Crystal	Space group	Theory	Mean interband ε2 from 800 to 2500 nm
Ti5Mn4Ag	P4/mmm	DFT (r2SCAN)	41
Y2ScCuAl3Ge2	Amm2	DFT (r2SCAN)	24
Ti6AlBi2	P-62m	DFT (r2SCAN)	41
Hf4CrZn3	P4/mmm	DFT (r2SCAN)	28
Ag8AuZn2	C2/m	DFT (r2SCAN)	22
YAu3Al3	P21/m	DFT (r2SCAN)	40
LuZrSb	I4/mmm	DFT (r2SCAN)	26
Ta4PtSi	P4/mcc	DFT (r2SCAN)	38
Pd7InSn2	I4/mmm	DFT (r2SCAN)	30
Ti2Au2In	P4/mbm	DFT (r2SCAN)	41
NbRu3Ga2	P4/mmm	DFT (r2SCAN)	14
Y2Pd5Ag	Pbam	DFT (r2SCAN)	5.1